DFT results

[r2SCAN+rVV10] La₄O₄Te₃I₄ (P2, no. 3): lowest optical vibration at Γ = 22 cm⁻¹, highest vibration at Γ, with the longitudinal shift = 528 cm⁻¹